We ran PBEsol+DMFT on TiIn$_{3}$ (space group I4/mmm, #139) and found that its Sommerfeld parameter γ is 5.644 mJ/(mol K²).

When V2MoSe6 (space group P-6m2) (+2% uniaxial strain along [11-20], other dimensions held) is calculated with PBEsol+DMFT, the Sommerfeld parameter γ is 32.067 mJ/(mol K²).

When Ti$_{2}$PdCu$_{2}$ (space group P4/nmm, #129) is calculated with a learned potential, quasi-harmonic to first order, at constant pressure, without any electrons' part, on a structure that the potential relaxed and DFT didn't, the C$_{p}$ at 300 K (MLIP) is 118.5 J/(mol K).

When Ba$_{4}$SrLa$_{3}$Te$_{8}$ (space group R$\bar{3}$m, #166) is calculated with r2SCAN+rVV10, the convex hull distance ΔE$_{hull}$ is 28 meV atom⁻¹, the cohesive energy per atom is 4.70 eV atom⁻¹, the total density of states (TDOS) at E$_{F}$ is 0.43 per eV per atom, the band-structure Sommerfeld coefficient γ$_{band}$ is 16.2 mJ/(mol K²), the crystal density is 5.65 g/cm^3 and the spin-orbit-corrected formation energy per atom is -1.969 eV atom⁻¹.

We ran r2SCAN+rVV10 on BaAgTeSe3 (space group P21/m) and found that its convex hull distance ΔE$_{hull}$ is 111 meV atom⁻¹, its cohesive energy per atom is 3.44 eV atom⁻¹, its total density of states (TDOS) at E$_{F}$ is 0.20 per eV per atom, its band-structure Sommerfeld coefficient γ$_{band}$ is 2.82 mJ/(mol K²), its crystal density is 6.05 g/cm^3 and its spin-orbit-corrected formation energy per atom is -0.768 eV atom⁻¹.

We ran r2SCAN+rVV10 on an amorphous solid of 77.6% SiO2, 22.4% Na2O by moles (remark: a learned potential made the glass) and found that its vibrational entropy S$_{vib}$ at 300 K is 2.09 k_B per atom and its zero-point energy is 90.8 meV atom⁻¹.

When MnFe$_{3}$B$_{4}$ (space group Pmm2, #25) is calculated with PBEsol+DMFT, the Sommerfeld parameter γ is 136.40 mJ/(mol K²).

When YPdPtSn (space group F$\bar{4}$3m, #216) is calculated with r2SCAN, the convex hull distance ΔE$_{hull}$ is 73 meV atom⁻¹, the cohesive energy per atom is 5.22 eV atom⁻¹, the total density of states (TDOS) at E$_{F}$ is 0.44 per eV per atom, the band-structure Sommerfeld coefficient γ$_{band}$ is 4.12 mJ/(mol K²), the crystal density is 10.95 g/cm^3 and the spin-orbit-corrected formation energy per atom is -0.909 eV atom⁻¹.

We ran r2SCAN+rVV10 on melt-quenched amorphous Si–Mg–O (27.8 at.% Si, 8.3 at.% Mg and 63.9 at.% O) (remark: a learned potential made the glass) and found that its vibrational entropy S$_{vib}$ at 300 K is 1.76 k_B per atom and its zero-point energy is 99.1 meV atom⁻¹.

When WMo$_{4}$Rh$_{5}$ (space group P4/mmm, #123) is calculated with r2SCAN, the convex hull distance ΔE$_{hull}$ is 17 meV atom⁻¹, the cohesive energy per atom is 5.95 eV atom⁻¹, the total density of states (TDOS) at E$_{F}$ is 0.48 per eV per atom, the band-structure Sommerfeld coefficient γ$_{band}$ is 11.4 mJ/(mol K²), the crystal density is 12.38 g/cm^3 and the spin-orbit-corrected formation energy per atom is -0.174 eV atom⁻¹.

Measurements on Ni3Se4 (trüstedtite, Fd-3m) find a density of 6.65 g/cm³. When trinickel tetraselenide (Ni3Se4) (space group P$\bar{1}$, #2) is calculated with r2SCAN, the convex hull distance ΔE$_{hull}$ is 47 meV atom⁻¹, the cohesive energy per atom is 3.76 eV atom⁻¹, the total density of states (TDOS) at E$_{F}$ is 0.37 per eV per atom, the band-structure Sommerfeld coefficient γ$_{band}$ is 6.02 mJ/(mol K²) and the crystal density is 6.67 g/cm^3.

When GeSb$_{4}$Te$_{6}$S (space group P$\bar{3}$m1, #164) is calculated with r2SCAN+rVV10, the S$_{vib}$(50 K) is 104 J/(mol K), the S$_{vib}$(100 K) is 253 J/(mol K), the S$_{vib}$(200 K) is 442 J/(mol K), the S$_{vib}$(298 K) is 557 J/(mol K), the S$_{vib}$(600 K) is 764 J/(mol K) and the S$_{vib}$(1000 K) is 917 J/(mol K).

We ran r2SCAN on ScRh$_{2}$Ga$_{3}$ (space group Cmcm, #63) and found that its convex hull distance ΔE$_{hull}$ is 97 meV atom⁻¹, its cohesive energy per atom is 4.62 eV atom⁻¹, its total density of states (TDOS) at E$_{F}$ is 0.37 per eV per atom, its band-structure Sommerfeld coefficient γ$_{band}$ is 5.22 mJ/(mol K²) and its crystal density is 7.80 g/cm^3.

We ran r2SCAN on Zn3Ga2Sn (space group C2/m) and found that its convex hull distance ΔE$_{hull}$ is 105 meV atom⁻¹, its cohesive energy per atom is 2.12 eV atom⁻¹, its total density of states (TDOS) at E$_{F}$ is 0.37 per eV per atom, its band-structure Sommerfeld coefficient γ$_{band}$ is 5.16 mJ/(mol K²), its crystal density is 6.80 g/cm^3 and its spin-orbit-corrected formation energy per atom is 0.106 eV atom⁻¹.

We ran r2SCAN on V$_{4}$SnGeC$_{2}$ (space group P$\bar{6}$m2, #187) and found that its convex hull distance ΔE$_{hull}$ is 57 meV atom⁻¹, its cohesive energy per atom is 5.59 eV atom⁻¹, its total density of states (TDOS) at E$_{F}$ is 0.59 per eV per atom, its band-structure Sommerfeld coefficient γ$_{band}$ is 11.20 mJ/(mol K²), its crystal density is 6.91 g/cm^3 and its spin-orbit-corrected formation energy per atom is -0.453 eV atom⁻¹.

When melt-quenched amorphous Zr–La–Hf–Ti–O (18.4 at.% Zr, 8 at.% La, 4.2 at.% Hf, 4.2 at.% Ti and 65.3 at.% O) is calculated with r2SCAN+rVV10 (remark: a learned potential made the glass), the vibrational entropy S$_{vib}$ at 300 K is 2.47 k_B per atom and the zero-point energy is 64.9 meV atom⁻¹.

When NdCu2In intermetallic (space group Fm-3m, #225) is calculated with r2SCAN, the convex hull distance ΔE$_{hull}$ is 35 meV atom⁻¹, the total density of states (TDOS) at E$_{F}$ is 0.32 per eV per atom, the band-structure Sommerfeld coefficient γ$_{band}$ is 3.00 mJ/(mol K²) and the crystal density is 8.40 g/cm^3.

When CrMn$_{2}$C (space group Cmcm, #63) is calculated with PBEsol+DMFT, the Sommerfeld parameter γ is 14.324 mJ/(mol K²).

When Zr$_{2}$NbB$_{6}$ (space group R$\bar{3}$m, #166) is calculated with PBEsol+DMFT, the Sommerfeld parameter γ is 4.509 mJ/(mol K²).

We ran r2SCAN on Ca5Pt2Ag (space group I4/mcm) and found that its convex hull distance ΔE$_{hull}$ is 0.0 meV atom⁻¹, its cohesive energy per atom is 3.77 eV atom⁻¹, its total density of states (TDOS) at E$_{F}$ is 0.63 per eV per atom, its band-structure Sommerfeld coefficient γ$_{band}$ is 11.84 mJ/(mol K²), its crystal density is 5.36 g/cm^3 and its spin-orbit-corrected formation energy per atom is -0.666 eV atom⁻¹.

When Ca$_{2}$LaMgN (space group P4/mmm, #123) is calculated with r2SCAN+rVV10, the convex hull distance ΔE$_{hull}$ is 71 meV atom⁻¹, the cohesive energy per atom is 3.66 eV atom⁻¹, the total density of states (TDOS) at E$_{F}$ is 0.44 per eV per atom, the band-structure Sommerfeld coefficient γ$_{band}$ is 5.15 mJ/(mol K²) and the crystal density is 3.29 g/cm^3.

We ran r2SCAN on MgPdAgSn (space group F$\bar{4}$3m, #216) and found that its convex hull distance ΔE$_{hull}$ is 51 meV atom⁻¹, its cohesive energy per atom is 3.35 eV atom⁻¹, its total density of states (TDOS) at E$_{F}$ is 0.24 per eV per atom, its band-structure Sommerfeld coefficient γ$_{band}$ is 2.28 mJ/(mol K²), its crystal density is 8.32 g/cm^3 and its spin-orbit-corrected formation energy per atom is -0.362 eV atom⁻¹.

When Ca$_{8}$Ga$_{2}$Al (space group Immm, #71) is calculated with r2SCAN, the convex hull distance ΔE$_{hull}$ is 74 meV atom⁻¹, the cohesive energy per atom is 2.58 eV atom⁻¹, the total density of states (TDOS) at E$_{F}$ is 0.31 per eV per atom, the band-structure Sommerfeld coefficient γ$_{band}$ is 7.9 mJ/(mol K²) and the crystal density is 2.41 g/cm^3.

We ran r2SCAN on Ni$_{2}$PdSi (space group Cmcm, #63) and found that its convex hull distance ΔE$_{hull}$ is 44 meV atom⁻¹, its cohesive energy per atom is 4.97 eV atom⁻¹, its total density of states (TDOS) at E$_{F}$ is 0.51 per eV per atom, its band-structure Sommerfeld coefficient γ$_{band}$ is 4.84 mJ/(mol K²) and its crystal density is 8.67 g/cm^3.